Calculated properties

[r²SCAN+rVV10] C28H28N2Ni2O14 (No. 2): field gradient Vzz (N) = -6.74 ×10²¹ V/m², field gradient's asymmetry (N) = 0.19, quadrupole coupling size (N) = 3.33 MHz, highest NQR line (N) = 2.66 MHz, field gradient Vzz (Ni) = -1.58 ×10²¹ V/m², field gradient's asymmetry (Ni) = 0.58
[DFT-r2SCAN] LiBiO3 (lithium bismuthate) (No. 56): field gradient Vzz (Li) = -0.09 ×10²¹ V/m², field gradient's asymmetry (Li) = 0.70, quadrupole coupling size (Li) = 0.087 MHz, highest NQR line (Li) = 0.047 MHz, field gradient Vzz (Bi) = -8.77 ×10²¹ V/m², field gradient's asymmetry (Bi) = 0.47
[DFT-r2SCAN] GdCo2Ge2 (No. 139): field gradient Vzz (Gd) = -4.53 ×10²¹ V/m², field gradient's asymmetry (Gd) = 0.00, quadrupole coupling size (Gd) = 139 MHz, highest NQR line (Gd) = 69.6 MHz, field gradient Vzz (Co) = -3.76 ×10²¹ V/m², field gradient's asymmetry (Co) = 0.00
[r²SCAN+rVV10] RbAgTe (No. 194): field gradient Vzz (Te) = -22.3 ×10²¹ V/m², field gradient's asymmetry (Te) = 0.00
[r²SCAN+U] AgMnIrCl6 (No. 163): field gradient Vzz (Ag) = -2.03 ×10²¹ V/m², field gradient's asymmetry (Ag) = 0.00, field gradient Vzz (Mn) = 1.08 ×10²¹ V/m², field gradient's asymmetry (Mn) = 0.00, quadrupole coupling size (Mn) = 8.60 MHz, highest NQR line (Mn) = 2.58 MHz
[r²SCAN+rVV10] Ca2Ag3Cl8 (No. 12): field gradient Vzz (Ca) = -0.86 ×10²¹ V/m², field gradient's asymmetry (Ca) = 0.98, quadrupole coupling size (Ca) = 0.849 MHz, highest NQR line (Ca) = 0.163 MHz
[DFT-r2SCAN] PuCoGa (No. 189): field gradient Vzz (Ga) = -4.42 ×10²¹ V/m², field gradient's asymmetry (Ga) = 0.25, quadrupole coupling size (Ga) = 18.3 MHz, highest NQR line (Ga) = 9.23 MHz
[DFT-r2SCAN] SrLaSn2 (No. 26): field gradient Vzz (Sr) = 1.33 ×10²¹ V/m², field gradient's asymmetry (Sr) = 0.39, quadrupole coupling size (Sr) = 9.80 MHz, highest NQR line (Sr) = 1.61 MHz, field gradient Vzz (La) = 5.77 ×10²¹ V/m², field gradient's asymmetry (La) = 0.48
[DFT-r2SCAN] RbPbPO4 (No. 11): field gradient Vzz (P) = -1.38 ×10²¹ V/m², field gradient's asymmetry (P) = 1
[DFT-r2SCAN] Mg2AgAl2 (No. 12): field gradient Vzz (Al) = 1.76 ×10²¹ V/m², field gradient's asymmetry (Al) = 0.83, quadrupole coupling size (Al) = 6.25 MHz, highest NQR line (Al) = 1.70 MHz
[DFT-r2SCAN] Ti6Ni5Ru (No. 12): field gradient Vzz (Ru) = -4.05 ×10²¹ V/m², field gradient's asymmetry (Ru) = 0.12, quadrupole coupling size (Ru) = 45.1 MHz, highest NQR line (Ru) = 13.5 MHz
[r²SCAN+U] Cr3BO6 (No. 62): field gradient Vzz (B) = -0.38 ×10²¹ V/m², field gradient's asymmetry (B) = 0.08, quadrupole coupling size (B) = 0.375 MHz, highest NQR line (B) = 0.188 MHz
[r²SCAN+U] Rb4Ac3PuO8 (No. 166): field gradient Vzz (Ac) = 48.6 ×10²¹ V/m², field gradient's asymmetry (Ac) = 0.27
[DFT-r2SCAN] LaRuAs2 (I4/mmm): field gradient Vzz (La) = -7.76 ×10²¹ V/m², field gradient's asymmetry (La) = 0.00, quadrupole coupling size (La) = 38.7 MHz, highest NQR line (La) = 8.28 MHz, field gradient Vzz (Ru) = 3.42 ×10²¹ V/m², field gradient's asymmetry (Ru) = 0.00
[r²SCAN+rVV10] La2PtTe (R3m): field gradient Vzz (Te) = 5.75 ×10²¹ V/m², field gradient's asymmetry (Te) = 0.00
[r²SCAN+U] Li3Sc2VO6 (P-1): field gradient Vzz (Sc) = 1.82 ×10²¹ V/m², field gradient's asymmetry (Sc) = 0.34, quadrupole coupling size (Sc) = 9.67 MHz, highest NQR line (Sc) = 2.05 MHz, field gradient Vzz (V) = -6.75 ×10²¹ V/m², field gradient's asymmetry (V) = 0.26